Computed values

r²SCAN gives monoclinic ZnAuSr$_2$ (space group P2$_1$/m, monoclinic) a ΔH$_f$ of -0.52 eV/atom.

HSE06 predicts that hexagonal AlAuTi (space group P6$_3$/mmc, hexagonal) (remark: doubtful: it includes the strain energy of another functional's geometry) has a ΔH$_f$ of -0.52 eV/atom.

MACE-MPA-0 (machine-learned potential) predicts that rhombohedral Co$_3$NbSi$_4$ (space group R3, rhombohedral) has a ΔH$_f$ of -0.43 eV/atom.

r²SCAN predicts that trigonal SnInBa (space group P3m1, trigonal) has a ΔH$_f$ of -0.67 eV/atom.

r²SCAN predicts that triclinic Ra$_2$As$_6$O$_{11}$ (space group P1, triclinic) has a ΔH$_f$ of -1.77 eV/atom.

SCAN predicts that orthorhombic RuPdCaSiGe (space group C222$_1$, orthorhombic) has a ΔH$_f$ of -0.77 eV/atom.

RPA@r²SCAN gives tetragonal AuPt$_2$La (space group P4/mmm, tetragonal) a ΔH$_f$ of -0.72 eV/atom.

BLYP gives K3CdB5O10 (space group P21/c) (remark: it relaxed far from the starting structure) a ΔH$_f$ of -2.36 eV/atom.